- ordered GaAs<sub>0.25</sub>Sb<sub>0.75</sub> (Cm), neutral vacancy on the Ga sublattice (V<sub>Ga</sub>) (site 3 of 6), relative to the pure elements, supercell of 32 atoms: DFT-HSE06 (remark: doubtful: it includes the strain energy of another functional's geometry) E<sub>form</sub> 2.87 eV
- La (0001) [P6<sub>3</sub>/mmc] covered by Nb<sub>3</sub>S<sub>4</sub> (10-10) [P6<sub>3</sub>/m]: r²SCAN+rVV10 work of separation 2.32 J/m^2, minimum distance across the interface d<sub>min</sub> 2.76 Å, contact potential 0.175 eV